r2SCAN run on largely disordered MgNi on amorphous ZrO2 with 2 O/nm² between them (remark: a learned potential made the glass) finished: work function of the separated electrode = 3.892 eV, work of separation W_sep without relaxation = 4.267 J/m^2
r2SCAN run on ScAl5N6 in P31m finished: shear modulus (VRH average) = 107.7 GPa, VRH-averaged elastic modulus E = 273.5 GPa, c11 = 356.9 GPa, c12 = 147.4 GPa, c13 = 120.5 GPa
r2SCAN run on alpha-cristobalite GeO2 in P41212, (101) surface, 12.3 Å film finished: E_vac − E_VBM = 8.79 eV
r2SCAN+rVV10 run on LiPmTe2 in R-3m finished: mh (∥ ab) = 1.4 m_e, c-axis hole effective mass = 0.23 m_e
PBEsol run on Pd4AgGaP in P4/mmm finished: lowest Γ-point phonon frequency excluding acoustic modes (imaginary reported as negative) = 78.11 1/cm
r2SCAN+rVV10 run on Ag2ZrTe3 in P21/m finished: ΔE_hull = 44 meV per atom, atomization energy per atom = 3.83 eV per atom, crystal density = 6.67 g/cm3, SOC-corrected formation energy = -0.520 eV per atom
r2SCAN with HSE06 band edges run on tetragonal zirconia, Ir substituting for Zr (remark: further charges may be stable) finished: unpaired electron number in the q = +2 state = 3, unpaired electron number in the q = +1 state = 0.00, unpaired electron number in the q = 0 state = 1, unpaired electron number in the q = -1 state = 0.00, unpaired electron number in the q = -3 state = 0.00
r2SCAN run on gadolinium iodate (Gd(IO3)3) in P2_1/c finished: O 2p orbital occupancy per atom = 4.9, mean energy of the filled oxygen 2p states measured from the valence band edge = -2.12 eV
r2SCAN run on Sr2ScAu3Sn4 in P-4m2 finished: intensity reflection coefficient at 450 nm = 45 %, intensity reflection coefficient at 550 nm = 47 %, intensity reflection coefficient at 633 nm = 50 %, intensity reflection coefficient at 650 nm = 52 %
LDA run on SrPdRhGe2 in I-4m2 finished: electronic density of states near the Fermi level (within about 0.2 eV) = 0.660 states/eV per atom
r2SCAN run on Sr2GdRuO6 in P21/c finished: V/N = 13.9 Å³/atom
r2SCAN+U+rVV10 run on Mo2NCl7 in P-1 finished: 44 component of the elastic stiffness tensor in Voigt notation = 5.3 GPa, 55 component of the elastic stiffness tensor in Voigt notation = 5.7 GPa, 66 component of the elastic stiffness tensor in Voigt notation = 8.2 GPa, 14 component of the elastic stiffness tensor in Voigt notation = 0.9 GPa, 15 component of the elastic stiffness tensor in Voigt notation = 0.4 GPa, 16 component of the elastic stiffness tensor in Voigt notation = 3.1 GPa
r2SCAN+rVV10 run on CaCd2P2(0001) deposited on hexagonal MoTe2(0001) finished: work of separation per unit area = 0.472 J/m^2, shortest interatomic distance across the interface = 3.19 Å, interfacial dipole = -0.465 eV
r2SCAN run on SrYbSi4N7 in P63mc finished: principal component of the electric field gradient at the strontium site = -0.125 ×10²¹ V/m², EFG asymmetry parameter η at the Sr site = 0.21, Sr quadrupolar coupling magnitude = 0.924 MHz, highest-frequency Sr NQR line = 0.153 MHz
r2SCAN+rVV10 run on amorphous As0.19Sb0.22Se0.59 (remark: a learned potential made the glass; this method failed its lab check; its conductivities tend to be low) finished: κAF(300 K) = 0.160 W/m-K, thermal diffusivity α at room temperature = 0.120 mm²/s
r2SCAN run on HfZr2N in P6_3/mmc finished: enthalpy of formation = -0.97 eV per atom
r2SCAN run on Hf3TaNi2 in Fmm2 finished: mean net atomic charge of Hf from Bader analysis = 1.00 e, mean net atomic charge of Ta from Bader analysis = -0.17 e, mean net atomic charge of Ni from Bader analysis = -1.41 e
r2SCAN+rVV10 with HSE06 band edges run on tungsten oxytetrafluoride (WOF4) in I4, F self-interstitial finished: ZPL for capture of a valence-band hole (initial charge state -1) = 3.34 eV, relaxation energy for hole capture in charge state -1 = 1.54 eV, mean phonon energy of the q → q + 1 hole-capture transition with q = -1 = 33 meV, lower bound on the Huang–Rhys factor S for hole capture in charge state -1 = 47.1, classical activation barrier to radiationless hole capture at a centre of charge -1 = 0.53 eV, peak emission energy Eem for hole capture at charge -1 (if radiative) = 1.80 eV
r2SCAN+rVV10 run on Cu2InGaTe2Se2 in C2 finished: elastic shear modulus = 25.1 GPa, Young's modulus of elasticity = 66.2 GPa, Poisson's ratio ν = 0.32, crystal density = 5.89 g/cm3, K = 60.5 GPa, universal anisotropic index = 0.81
r2SCAN + spin-orbit coupling run on C8H16Au2N8Zn in C2/m finished: intrinsic electrical conductivity divided by the relaxation time at 900 K = 0.00011 ×10¹⁸ per Ω m s
r2SCAN run on gallium arsenide (GaAs), O–In complex (O_As–In_Ga) finished: metastable (0/+) CTL above the VBM = 0.72 eV, metastable (-/0) CTL above the VBM = 0.49 eV
r2SCAN run on CsSrCaO6Br in R3, constrained to the CsSrCaO6I lattice (remark: doubtful) finished: hole eff. mass (directional harmonic avg.) = 4.405 m_e
r2SCAN run on Mn2Ga2AlIn in Pmm2, Pmm2 ordering, 0% unlike pairs finished: calculated band gap = 0.00 eV
r2SCAN+rVV10 run on Pb3CdI2Cl6 in C2/m finished: ΔE_hull = 90 meV per atom, atomization energy per atom = 2.97 eV per atom, crystal density = 5.03 g/cm3, SOC-corrected formation energy = -1.113 eV per atom
PBEsol+DMFT run on In3TiSn2O6 in C2/m, C2/m ordering, 56% unlike pairs finished: maximum PM-phase persistent d-shell moment = 0.304 μ_B, maximum instantaneous local moment of a d shell = 1.392 μ_B, quasiparticle mass enhancement = 1.529
r2SCAN run on Sr5Ga2N4 in Cmce finished: √⟨u_a²⟩ of Sr at 298 K = 0.097 Å, root-mean-square displacement of strontium atoms along b at 298 K = 0.094 Å, rms displacement of Sr along c at 298 K = 0.098 Å, √⟨u_a²⟩ of Ga at 298 K = 0.128 Å, root-mean-square displacement of gallium atoms along b at 298 K = 0.080 Å, rms displacement of Ga along c at 298 K = 0.087 Å
r2SCAN+U+rVV10 run on CsTi2Cl7 in P2/c finished: 44 component of the elastic stiffness tensor in Voigt notation = 15.4 GPa, 55 component of the elastic stiffness tensor in Voigt notation = 13.8 GPa, 66 component of the elastic stiffness tensor in Voigt notation = 12.0 GPa, 15 component of the elastic stiffness tensor in Voigt notation = 1.1 GPa, 25 component of the elastic stiffness tensor in Voigt notation = -2.6 GPa, 35 component of the elastic stiffness tensor in Voigt notation = -3.6 GPa
r2SCAN run on Li2MnHfS4 in P2/m finished: ΔE_hull = 33 meV per atom, atomization energy per atom = 4.62 eV per atom, crystal density = 4.40 g/cm3, SOC-corrected formation energy = -1.550 eV per atom
HSE06 + spin-orbit coupling run on LaAg3S3 in R-3, electron transport finished: Seebeck coefficient α for a doping density of 1e+18/cm³ at 900 K = -475 μV/K, Seebeck coefficient α for a doping density of 1e+19/cm³ at 900 K = -281 μV/K, Seebeck coefficient α for a doping density of 1e+20/cm³ at 900 K = -115 μV/K
r2SCAN run on PbYCuS3 in Pnma, at 300 K finished: third-order force as a percentage of the second-order force for classical thermal displacements = 22, 100 × τ_4ph⁻¹/τ_total⁻¹ for heat-carrying modes = 25, percentage of κ_lat carried by phonon coherences = 30
HSE06+D3 run on Pt2S3Se in P2_1/m, free-standing 2D crystal, number of layers: 1 finished: ⟨dNN⟩ = 2.389 Å, height difference Δz between the highest and lowest atoms = 2.904 Å, a-axis lattice constant = 3.549 Å, lattice parameter b = 12.29 Å
r2SCAN+D3(BJ)-ATM run on Ba2GaNbO6 in Fm-3m, under biaxial strain of +1.5% in the (111) plane finished: lowest Γ-point phonon frequency excluding acoustic modes (imaginary reported as negative) = 123.7 1/cm, average ε∞ = 4.725, long-wavelength refractive index n∞ averaged over polarisation directions = 2.174, Δn (ne − no) = -0.012